r2SCAN predicts that Ni2CaAs2 [I4/mmm] has a cell volume of 163.4 Å³ and a number of atoms in the cell of 10.

SevenNet-0 (machine-learned potential) gives Al4Ru2Ti5Sc [I4mm] a cell volume of 389.3 Å³ and a number of atoms in the cell of 24.

r2SCAN+U gives Cu3Co9O16 [P-4m2] a cell volume (Z = 1) of 260.1 Å³.

r2SCAN predicts that CoRbSe2 [I-4m2] has a cell volume (Z = 2) of 201.9 Å³.

HSE06+D3 predicts that Bi5TlB10O24 [Pm] has a cell volume of 912.8 Å³ and a number of atoms in the cell of 80.

r2SCAN+rVV10 gives ZnHfIn [I4mm] a cell volume (6 atoms) of 114.1 Å³ and a volume per atom of 19.02 Å³.

SevenNet-0 (machine-learned potential) gives chalcopyrite MgGeP2 a cell volume of 362.0 Å³ and a number of atoms in the cell of 16.

optPBE-vdW gives Y2OS2 [Cmc21] a cell volume of 396.4 Å³ and a number of atoms in the cell of 20.